First-principles data

Compound	Symmetry	Functional	Calculated QP gap Eg (G₀W₀, no e–h interaction) [eV]
B1 Li1 O2	P41212, No. 92	G0W0 from r2SCAN, before the exciton	11.20
Si2PF11	P3m1	G0W0 from r2SCAN, before the exciton	10.76
Ba1 O6 Sn1 Sr1 Zr1	F-43m, No. 216	G0W0 from r2SCAN, before the exciton	6.53
Cs1 Rb1 S1	P4/nmm, No. 129	G0W0 from r2SCAN, before the exciton	3.89
monazite-type CaSeO4	-	G0W0 from r2SCAN, before the exciton	7.19
NaVMoO6	Cm	G0W0 from r2SCAN, before the exciton	4.78
Al1 Rb1 S2	C2/c, No. 15	G0W0 from r2SCAN, before the exciton	5.55
sulvanite Cu3NbS4	P-43m, No. 215	G0W0 from r2SCAN, before the exciton	2.44
LiF·2H2O	I-42d, No. 122	G0W0 from r2SCAN, before the exciton	10.87
K1 La1 Mg1 Mo1 O6	P21/m, No. 11	G0W0 from r2SCAN, before the exciton	4.03
orthorhombic SrSnO3	Pnma	G0W0 from r2SCAN, before the exciton	4.08